Computed values

With r2SCAN meta-GGA, we obtain for lanthanum tantalate (LaTaO4) in P2_1/c a cell volume V of 169.1 Å³ and a number of atoms in the cell of 12.